First-principles data

Task: estimate the r2SCAN+U result for CaCrC₂O₆ in P1̄, #2.
Answer: formation energy -2.11 eV per atom

Task: estimate the r2SCAN meta-GGA result for vanadium diantimonide in I4/mcm, #140 (ISPIN = 1).
Answer: formation energy -0.06 eV per atom

Task: estimate the GGA-PBEsol result for TiVPd2Si4 in P4/mmm.
Answer: formation energy -0.52 eV per atom

Task: estimate the r2SCAN meta-GGA result for chalcopyrite CuAlS2 in I-42d.
Answer: formation energy -0.97 eV per atom

Q: What does revTPSS give for iodine monochloride in P2₁/c, #14 (remark: it relaxed far from the starting structure)?
A: The formation energy is -0.18 eV per atom.
When it is measured, the formation enthalpy is -8.4 kcal/mol (298 K).

Task: estimate the r2SCAN meta-GGA result for Nb₃ScBi₆O₁₈ in P1, #1.
Answer: formation energy -2.18 eV per atom

Task: estimate the r2SCAN meta-GGA result for holmium niobate in P2/c, #13.
Answer: formation energy -3.49 eV per atom

Task: estimate the r2SCAN+rVV10 result for Sn₂Cr₂S₅ in P1̄, #2.
Answer: formation energy -0.76 eV per atom

Task: estimate the r2SCAN meta-GGA result for ZnCa₅O₆ in C2/m, #12.
Answer: formation energy -2.90 eV per atom

Task: estimate the SG4 result for Zn₃Cd₂Se₅ in I4̄m2, #119 (remark: doubtful: it includes the strain energy of another functional's geometry).
Answer: formation energy -0.57 eV per atom

Task: estimate the r2SCAN meta-GGA result for GaCo₂Mn₂Ge in Pmc2₁, #26.
Answer: formation energy -0.19 eV per atom

Task: estimate the r2SCAN+rVV10 result for Al₂Co₂S₅ in I4̄m2, #119.
Answer: formation energy -0.90 eV per atom

Task: estimate the r2SCAN meta-GGA result for AgPuF5 in C2/c.
Answer: formation energy -3.04 eV per atom

Task: estimate the vdW-DF2 result for Heusler MnFe₂Si.
Answer: formation energy -0.15 eV per atom

Task: estimate the r2SCAN meta-GGA result for Zn₂AgMg₅ in I4/mcm, #140.
Answer: formation energy -0.08 eV per atom

Q: What does r2SCAN meta-GGA give for Np₂Sb in P6₃/mmc, #194?
A: The formation energy is -0.37 eV per atom.

Q: What does r2SCAN meta-GGA give for InCoCa in Pnma, #62 (remark: doubtful: a missing or small moment may come from starting with too little spin, or none)?
A: The formation energy is 0.04 eV per atom.

Task: estimate the r2SCAN meta-GGA result for NbSnBaN₃ in P4/nmm, #129.
Answer: formation energy -0.83 eV per atom

Q: What does TM give for SnCd₄Se₅ in I4/mmm, #139?
A: The formation energy is -0.50 eV per atom.

Q: What does r2SCAN meta-GGA give for CaPd6Sb in P4/mmm?
A: The formation energy is -0.47 eV per atom.

Task: estimate the HSEsol result for laurite (ruthenium disulfide).
Answer: formation energy -0.90 eV per atom
Experimentally, it has a formation enthalpy of -47 kcal/mol, or -0.679 eV/atom (298 K).

Task: estimate the r2SCAN+rVV10 result for InYSrBr₆ in P3̄1c, #163.
Answer: formation energy -1.88 eV per atom

Q: What does r2SCAN meta-GGA give for Fr₂AgCmF₆ in Fm3̄m, #225?
A: The formation energy is -3.06 eV per atom.

Task: estimate the r2SCAN meta-GGA result for Au₂Ca₆P in P2₁/c, #14.
Answer: formation energy -0.73 eV per atom

Q: What does SevenNet-l3i5 (machine-learned potential) give for ZnCo₃Mn₅V₃ in P3m1, #156?
A: The formation energy is -0.11 eV per atom.

Q: What does r2SCAN meta-GGA give for Hf2Pd3Zn in P4mm?
A: The formation energy is -0.73 eV per atom.

Q: What does LAK give for NaAsS₂ in P2₁/c, #14?
A: The formation energy is -0.74 eV per atom.

Task: estimate the GGA-PBEsol result for CoTaSi in P4̄2m, #111.
Answer: formation energy -0.35 eV per atom

Q: What does r2SCAN+rVV10 give for Mo4C15O3N4Cl8 in Amm2?
A: The formation energy is -0.55 eV per atom.

Task: estimate the r2SCAN meta-GGA result for MgCa₆Sr in Amm2, #38.
Answer: formation energy 0.02 eV per atom

Task: estimate the r2SCAN+rVV10 result for silica in R3̄m, #166 (ISPIN = 1).
Answer: formation energy -3.01 eV per atom
Experimentally, SiO2 (alpha quartz, P3121) has a formation enthalpy of -910.94 kJ/mol, or -3.1471 eV/atom.

Task: estimate the r2SCAN+U+rVV10 result for FeAgBrCl₃ in P1, #1.
Answer: formation energy -0.79 eV per atom